Computed values

| Compound | Space group | System | Functional | Remark | Result |
|---|---|---|---|---|---|
| InLa₃O₆ | Cmc2₁ | La antisite on the In site (LaIn) | r2SCAN with HSE06 band edges | further charges may be stable | (0/+1) charge transition level above the VBM 0.90 eV; (0/+1) charge transition level below the CBM 3.38 eV; (-2/0) charge transition level above the VBM 3.67 eV |
| A15 SnV₃ | Pm3̄n | - | WC | doubtful: the average over energy may be far from the value at the Fermi level itself, and can even change the other way | DOS within ~0.2 eV of EF 1.613 states/eV per atom |
| PbCaBa₂Se₄ | P2/m | - | r2SCAN+rVV10 | - | energy above hull (E_hull) 33 meV/atom; cohesive energy (E_coh) 4.49 eV per atom; density ρ 5.50 g/cm3; ΔHf (incl. SOC) -1.886 eV per atom |
| CsHgCdF6 | C2/m | - | r2SCAN | - | magnetic moment per atom 0.00 μ_B/atom |